| Formula | Symmetry | Case | Method | Remark | Energy relative to the parallel start [meV per Mn atom] |
|---|---|---|---|---|---|
| Ge₂MnSe₄ | C2/m | spin spiral with a rotation angle of 120° | rev-vdW-DF2 | doubtful | 17.18 |